At the DFT-r2SCAN level, the (100) surface of Ti2CoPd [P4/mmm] (ending in 2 Ti over CoPd and, on the other side, ending in CoPd over 2 Ti) shows a mean surface energy of 2.12 J/m² and a mean tensile surface stress averaged over directions of 1.9 N/m.
According to DFT-r2SCAN, the (011) Al₃Au₂Hf₂PtZr surface [Amm2] (top layer Hf, then Au and, on the other side, top layer Zr, then Au) has a mean surface energy of 2.08 J/m² and a mean tensile surface stress averaged over directions of 1.4 N/m.
According to DFT-r2SCAN, the (001) surface of GdZnSn2 [P4/nmm] (ending in Gd over Sn and, on the other side, ending in 2 Sn over Gd) has a mean surface energy of 1.02 J/m² and a mean tensile surface stress averaged over directions of -0.4 N/m.
At the DFT-r2SCAN level, the (101) HfInMgRh surface [P4mm] (top layer Mg, then In and, on the other side, top layer Rh, then Hf) shows a mean surface energy of 1.47 J/m² and a mean tensile surface stress averaged over directions of 1.1 N/m.
At the DFT-r2SCAN level, the (110) La₆Ni₆P₁₇ surface [I-43m] (top layer La₂P₅, then 2 P and, on the other side, top layer 2 P, then 2 Ni) shows a mean surface energy of 1.21 J/m² and a mean tensile surface stress averaged over directions of 1.0 N/m.
According to DFT-r2SCAN, the (100) InLa₂Pd₄Sn₃ surface [P-4m2] (top layer LaPd₂Sn₂, then LaPd₂InSn and, on the other side, top layer LaPd₂InSn, then LaPd₂Sn₂) has a mean surface energy of 1.08 J/m² and a mean tensile surface stress averaged over directions of 1.4 N/m.
At the r²SCAN+rVV10 level, the (001) Cd₂P₃SbSn₂ surface [C2] (top layer a half layer of Sb, then Cd) shows a mean surface energy of 0.67 J/m², an empty surface states below conduction bottom of 0.12 eV and a mean tensile surface stress averaged over directions of 1.9 N/m.
According to DFT-r2SCAN, the (031) surface of Y3MgRuIr2Zn2 [Amm2] (ending in half a plane of Zn over Y and, on the other side, ending in half a plane of Zn over MgZn) has a mean surface energy of 1.43 J/m² and a mean tensile surface stress averaged over directions of 1.6 N/m.
At the DFT-r2SCAN level, the (103) surface of SrTiPt2Al [I-4m2] (ending in Ti over Pt and, on the other side, ending in Al over Pt) shows a mean surface energy of 1.22 J/m² and a mean tensile surface stress averaged over directions of 0.7 N/m.
At the DFT-r2SCAN level, the (11-20) surface of Rh3ZnIn3 [R-3m] (ending in RhZnIn over Rh2In2 and, on the other side, ending in Rh2In2 over RhZnIn) shows a mean surface energy of 1.17 J/m² and a mean tensile surface stress averaged over directions of 2.4 N/m.
At the DFT-r2SCAN level, the (100) B₄MnW₃ surface [Pmm2] (top layer W₂B₂, then WMnB₂ and, on the other side, top layer WMnB₂, then W₂B₂) shows a mean surface energy of 3.51 J/m² and a mean tensile surface stress averaged over directions of 2.8 N/m.
According to DFT-r2SCAN, the (001) Co₂Ge₂Ho surface [I4/mmm] (top layer Ge, then 2 Co and, on the other side, top layer Ho, then Ge) has a mean surface energy of 1.46 J/m² and a mean tensile surface stress averaged over directions of 0.3 N/m.
At the DFT-r2SCAN level, the (100) BeO₄Zn₃ surface [Pmn2₁] (top layer O, then 2 Zn and, on the other side, top layer ZnBeO₂, then O) shows a mean surface energy of 1.20 J/m² and a mean tensile surface stress averaged over directions of -0.5 N/m.
According to DFT-r2SCAN, the (10-11) surface of PrNi5 [P6/mmm] (ending in Ni over Ni and Ni and, on the other side, ending in PrNi2 over Ni) has a mean surface energy of 2.02 J/m² and a mean tensile surface stress averaged over directions of 1.9 N/m.
According to DFT-r2SCAN, the (11-21) AlCuHo surface [P-62m] (top layer 2 Cu, then 2 Ho and, on the other side, top layer Al, then Cu) has a mean surface energy of 1.41 J/m² and a mean tensile surface stress averaged over directions of 1.0 N/m.
According to DFT-r2SCAN, the (11-21) surface of YPtSn [P-62m] (ending in PtSn over Y and, on the other side, ending in 2 Pt over 2 Y) has a mean surface energy of 1.12 J/m² and a mean tensile surface stress averaged over directions of 1.6 N/m.